compound	symmetry	theory	result
TiZr	P-6m2, hexagonal	r²SCAN	net spin moment 0.00 μB per atom
Ca4P2Te	I-42d, tetragonal	r2SCAN+rVV10 and r2SCAN	Fröhlich α (holes) 1.06; hole-polaron binding energy Eb 35 meV; polaron mass for holes 0.62 m_0; average longitudinal optical (LO) phonon energy 33 meV
In2S3	Cc	r2SCAN+rVV10	first-neighbor distance r(In–S) 2.40 Å
HgPbK2I4	C2/m, monoclinic	HSE06	calculated E_gap 3.06 eV